Crystal	Space group	Method	Remark	Result
α-Sn	-	PET-OMAD-S (machine-learned potential)	-	unit cell volume (8 atoms) 278.3 Å³; volume per atom 34.79 Å³
BaSc2Te4O12	P-1, triclinic	MACE-MPA-0 (machine-learned potential)	-	conventional cell volume 338.1 Å³; number of formula units Z 1
SnO2	I-4, tetragonal	DFT-PBE	-	volume of the conventional unit cell (Z = 8) 584.0 Å³
Ta2GaB	R3m	DFT-HSE06	-	cell volume (hexagonal axes, Z = 3) 178.6 Å³; volume per atom 14.88 Å³
cubic PbF2	-	r2SCAN+rVV10	-	unit cell volume 204.8 Å³; number of formula units Z 4
InGaAlAsSb2	P1	DFT-PBEsol	-	unit cell volume (Z = 1) 171.2 Å³; volume per atom 28.54 Å³
Mg2HgZnO4	P4/mmm, tetragonal	MACE-MPA-0 (machine-learned potential)	-	unit cell volume 92.20 Å³; number of formula units Z 1
HfZr3Rh4Cu4Zn4	I222, orthorhombic	DFT-r2SCAN	-	cell volume (32 atoms) 482.0 Å³; volume per atom 15.06 Å³
La4Zr3O12	R-3, rhombohedral	DFT-r2SCAN	-	volume of the unit cell (hexagonal axes) 787.7 Å³; number of formula units Z 3
BaThS3	Pnma	r2SCAN+rVV10	-	volume of the conventional unit cell (Z = 4) 542.6 Å³
Rb2CuF4	Cmce	DFT-PBE	-	unit cell volume (Z = 4) 514.6 Å³; volume per atom 18.38 Å³
NbWMo4	Cmm2	DFT-r2SCAN	-	volume of the conventional unit cell (12 atoms) 192.4 Å³; volume per atom 16.03 Å³
SrMg2AuGa	I4mm, tetragonal	DFT-r2SCAN	-	unit cell volume 239.0 Å³; number of atoms in the cell 10
Heusler Co2MnGa	Fm-3m, cubic	DFT-HSE06	doubtful	conventional cell volume 216.4 Å³; number of atoms in the cell 16
chalcopyrite ZnGeAs2	I-42d, tetragonal	RPBE	-	unit cell volume 387.8 Å³; number of atoms in the cell 16
CsLiCl2	P4/nmm	DFT-r2SCAN	-	unit cell volume 228.3 Å³; number of formula units Z 2; volume per atom 28.54 Å³
Ca2Mg3Hg3Sb	P63/mcm, hexagonal	DFT-r2SCAN	-	unit cell volume (18 atoms) 481.5 Å³; volume per atom 26.75 Å³
MnGeO4	Pnma, orthorhombic	r2SCAN+rVV10	-	unit cell volume 228.2 Å³; number of formula units Z 4
dhcp Co	P63/mmc, hexagonal	PW91	-	conventional cell volume (4 atoms) 43.48 Å³
Zn3STe2	Imm2, orthorhombic	r2SCAN+rVV10	-	volume of the conventional unit cell (Z = 2) 299.0 Å³; volume per atom 24.92 Å³
Sc3MgO	P63/mmc, hexagonal	DFT-r2SCAN	-	unit cell volume (30 atoms) 545.4 Å³
ScAl3N4	Cm, monoclinic	DFT-PBEsol	-	conventional cell volume 181.5 Å³; number of formula units Z 2; volume per atom 11.34 Å³
HfCrN2	P-6m2, hexagonal	DFT-PBEsol	-	unit cell volume 39.06 Å³; number of formula units Z 1; volume per atom 9.765 Å³
ScTiHf2Pd12	I4/mmm, tetragonal	SevenNet-0 (machine-learned potential)	-	cell volume 509.6 Å³; number of formula units Z 2